Ir2SrSb2 (C2/m)
functional: DFT (r2SCAN)
average interband contribution to Im(ε) in the 800–2500 nm range: 16

PtMnTi2 (P4/mmm)
functional: DFT (r2SCAN)
average interband contribution to Im(ε) in the 800–2500 nm range: 22

ZnPd3B (Cmmm)
functional: DFT (r2SCAN)
average interband contribution to Im(ε) in the 800–2500 nm range: 26

WAl (P4/nmm)
functional: DFT (r2SCAN)
average interband contribution to Im(ε) in the 800–2500 nm range: 7.1

AgAu6Al2 (C2/m)
functional: DFT (r2SCAN)
average interband contribution to Im(ε) in the 800–2500 nm range: 55

Pt2Pd2Rh (R-3m)
functional: DFT (r2SCAN)
average interband contribution to Im(ε) in the 800–2500 nm range: 71

Zr5C3As2 (R-3m)
functional: DFT (r2SCAN)
average interband contribution to Im(ε) in the 800–2500 nm range: 11

Sn2Nb3ScC2 (P3m1)
functional: DFT (r2SCAN)
average interband contribution to Im(ε) in the 800–2500 nm range: 36